Computed values

| crystal | symmetry | system | theory | result | observed |
|---|---|---|---|---|---|
| Hg4BeSe5 | #82 | nitrogen at the selenium position, Wyckoff site 8g, x = 0.08, y = 0.82, z = 0.79 | DFT-HSE06 | transition level above valence band (+1/-1) 0.26 eV; transition level below conduction band (+1/-1) 0.36 eV | - |
| Na2AgNbSe4 | #121 | - | r2SCAN shifted to the HSE06 gap | refractive index at 589 nm (across c) 3.52; refractive index at 589 nm (along c) 3.29 | - |
| UAs | R-3m | - | DFT-r2SCAN | formation energy -1.20 eV/atom | UAs (Fm-3m): formation enthalpy -234.3 kJ/mol, or -1.2142 eV/atom (298 K) |
| La0.208Y1.792O3 | #206 | random-alloy phase | DFT-r2SCAN | volume 15.3 Å³/atom | - |
| Cu4Sc4O9 | #11 | - | r2SCAN+U | largest atomic moment 0.61 μB; magnetisation 0.00 T; lead of parallel spins over the best other order -33 meV per magnetic atom | - |
| dehydroxylated pyrophyllite (Al2Si4O11) | P-1 | O 1s core level | DFT-HSE06 | binding energy from the valence band top 528.99 eV | - |
| RuSi4P4 | #1 | n-type conduction | HSE06 + SOC | highest power factor over relaxation time (300 K) 11 ×10¹⁰ W/(m K² s); highest power factor over relaxation time (600 K) 35 ×10¹⁰ W/(m K² s); highest power factor over relaxation time (900 K) 64 ×10¹⁰ W/(m K² s) | - |
| ErSi | #63 | - | DFT-r2SCAN | resistivity rise at 300 K 0.38 % per K; resistivity at 77 K 3.0 μΩ cm; resistivity of 8nm wire along best of three axes at 300 K 16 μΩ cm; current weighted mean free path at 300 K 8.5 nm; Drude lifetime at 300 K 14 fs; electronic thermal conductivity by Wiedemann Franz at 300 K 33 W/(m K) | - |